## Be2Zn2TeSe3 (Pm)
r2SCAN results
lowest optical phonon at the zone centre (negative if imaginary): 55.85 cm⁻¹
mean electronic relative permittivity: 6.348
long-wavelength refractive index (mean over directions): 2.519

## HgCd3Se4 (P-43m), Li substitutional on Cd
r2SCAN+rVV10 with HSE06 band edges results
remark: further charges may be stable
transition level above valence band (+1/-1): 0.06 eV
transition level below conduction band (+1/-1): 1.01 eV